{"formula": "Hf2Pt3Ru3", "sg": "Pmmm", "xc": "MACE-MPA-0 (machine-learned potential)", "unit-cell volume [Å³]": 126.8, "number of formula units Z": 1}
{"formula": "Fe5Ir3", "sg": "P4/mmm", "xc": "r2SCAN", "conventional cell volume [Å³]": 105.7, "number of formula units Z": 1, "volume per atom [Å³]": 13.21}
{"formula": "GaGe2InTe", "sg": "I-4m2", "xc": "r²SCAN+rVV10", "unit cell volume (20 atoms) [Å³]": 555.0, "volume per atom [Å³]": 27.75}
{"formula": "RbCuCoTe2", "sg": "I-4m2", "xc": "MACE-MPA-0 (machine-learned potential)", "unit-cell volume [Å³]": 277.1, "number of atoms in the cell": 10, "volume per atom [Å³]": 27.71}
{"formula": "Fr2I6LiYb", "sg": "Fm-3m", "xc": "r²SCAN+rVV10", "unit cell volume (40 atoms) [Å³]": 1666}
{"formula": "NiSbV", "sg": "I4/mmm", "xc": "r2SCAN", "cell volume V [Å³]": 187.2, "number of formula units Z": 4, "volume per atom [Å³]": 15.60}
{"formula": "AlCNb3", "sg": "Pm-3m", "xc": "LAK", "unit-cell volume [Å³]": 82.27, "number of atoms in the cell": 5}
{"formula": "Si6Ti6VW3", "sg": "P312", "xc": "PBE", "cell volume (16 atoms) [Å³]": 241.6}
{"formula": "antiperovskite InLa3N", "sg": "Pm-3m", "xc": "MACE-MPA-0 (machine-learned potential)", "conventional cell volume [Å³]": 133.9, "number of formula units Z": 1, "volume per atom [Å³]": 26.78}
{"formula": "AuBa2Cu", "sg": "P4/mmm", "xc": "PET-MAD-S 1.6 (machine-learned potential)", "unit cell volume (Z = 1) [Å³]": 123.1, "volume per atom [Å³]": 30.77}
{"formula": "AsTe", "sg": "Fm-3m", "xc": "r2SCAN", "unit cell volume [Å³]": 205.5, "number of formula units Z": 4}
{"formula": "Cd5S2Te4Zn", "sg": "Cm", "xc": "HSE06", "conventional cell volume (24 atoms) [Å³]": 736.5}
{"formula": "RuV3", "sg": "Pm-3n", "xc": "r2SCAN", "unit cell volume [Å³]": 106.7, "number of formula units Z": 2}
{"formula": "K2Hg(CN)4", "sg": "Fd-3m", "xc": "PBE0", "volume of the conventional unit cell (Z = 8) [Å³]": 2160, "volume per atom [Å³]": 24.54}
{"formula": "ScGa3N4", "sg": "P3m1", "xc": "r2SCAN", "cell volume V [Å³]": 92.72, "number of formula units Z": 1}
{"formula": "AgBiSCl2", "sg": "Cmcm", "xc": "PBEsol", "conventional cell volume (20 atoms) [Å³]": 464.9}
{"formula": "AuCoTh2", "sg": "P21/m", "xc": "r2SCAN", "cell volume V (8 atoms) [Å³]": 190.1, "volume per atom [Å³]": 23.76}
{"formula": "Ba4BiITe2", "sg": "I4/mmm", "xc": "mBEEF", "unit-cell volume (Z = 2) [Å³]": 734.6}
{"formula": "CSiSn2", "sg": "R3m", "xc": "PBE", "unit-cell volume (hexagonal axes) [Å³]": 262.3, "number of formula units Z": 3}
{"formula": "ordered In0.5GaAl0.5NAs", "sg": "Cm", "xc": "HSE06", "cell volume V [Å³]": 272.7, "number of atoms in the cell": 16}
{"formula": "AgAlZr", "sg": "P-6m2", "xc": "HSE06", "unit cell volume [Å³]": 55.95, "number of atoms in the cell": 3}
{"formula": "CaAl5P3", "sg": "Pm", "xc": "r2SCAN", "unit cell volume (Z = 2) [Å³]": 386.3}
{"formula": "Sr4SnO6", "sg": "R-3c", "xc": "MS2", "volume of the unit cell (hexagonal axes) [Å³]": 1025, "number of formula units Z": 6}
{"formula": "AuCa16O32Si7", "sg": "Cm", "xc": "r2SCAN", "conventional cell volume (112 atoms) [Å³]": 1560}
{"formula": "SSe5Ti2V", "sg": "P3m1", "xc": "r²SCAN+D3(BJ)", "cell volume [Å³]": 187.5, "number of atoms in the cell": 9, "volume per atom [Å³]": 20.83}
{"formula": "Cu2Si2Sr", "sg": "I4/mmm", "xc": "r2SCAN", "volume of the conventional unit cell [Å³]": 172.5, "number of atoms in the cell": 10}
{"formula": "AlCd2LiS4", "sg": "I-42m", "xc": "r²SCAN+rVV10+SOC", "cell volume (Z = 2) [Å³]": 355.7}
{"formula": "Ga3N4Y", "sg": "Cmc21", "xc": "r2SCAN", "volume of the conventional unit cell (160 atoms) [Å³]": 1963}
{"formula": "KLiTe", "sg": "Pnma", "xc": "optPBE-vdW", "unit-cell volume (12 atoms) [Å³]": 352.4}
{"formula": "C4Cr4TiV", "sg": "C2/m", "xc": "PBE", "unit cell volume [Å³]": 195.2, "number of formula units Z": 2, "volume per atom [Å³]": 9.759}
{"formula": "AlGa3In2Sb6", "sg": "P3m1", "xc": "PBEsol", "cell volume [Å³]": 367.5, "number of formula units Z": 1}
{"formula": "Ge2PtRu2Zr2", "sg": "P-4m2", "xc": "r2SCAN", "unit-cell volume (7 atoms) [Å³]": 122.4, "volume per atom [Å³]": 17.48}